Hf4La3N3 in R-3m, no. 166 / r²SCAN / formation energy from the elements -1.03 eV per atom